r²SCAN run on Y₂AlSn₂ [Immm] finished: nearest-neighbour bond length d(Al–Sn) = 2.82 angstrom, nearest-neighbour bond length d(Y–Sn) = 3.16 angstrom
r²SCAN run on Y₅CoAg₄ [P4/mmm] finished: nearest-neighbour bond length d(Y–Co) = 3.00 angstrom, nearest-neighbour bond length d(Y–Ag) = 3.12 angstrom
r²SCAN run on Li₃PuS₄ [P2/c] finished: nearest-neighbour bond length d(Pu–S) = 2.53 angstrom, nearest-neighbour bond length d(Li–S) = 2.58 angstrom
r²SCAN run on Na₂Si₂S₅ [Cmcm] finished: nearest-neighbour bond length d(Si–S) = 2.05 angstrom, nearest-neighbour bond length d(Na–S) = 2.85 angstrom
r²SCAN run on TaNiB₂ [Pnma] finished: B–B nearest-neighbor distance = 1.80 angstrom, nearest-neighbour bond length d(Ni–B) = 2.02 angstrom, nearest-neighbour bond length d(Ta–B) = 2.39 angstrom
r2SCAN+U run on mullite-type Bi₂Fe₄O₉ finished: nearest-neighbour bond length d(Fe–O) = 1.82 angstrom, nearest-neighbour bond length d(Bi–O) = 2.13 angstrom
r2SCAN+U run on Tl₂Cu₂NiF₆ [C2/m] finished: nearest-neighbour bond length d(Cu–F) = 1.89 angstrom, nearest-neighbour bond length d(Ni–F) = 2.01 angstrom, nearest-neighbour bond length d(Tl–F) = 2.74 angstrom
r2SCAN+rVV10 run on BiSbCl [C2/m] finished: nearest-neighbour bond length d(Bi–Cl) = 2.78 angstrom, Sb–Sb nearest-neighbor distance = 2.79 angstrom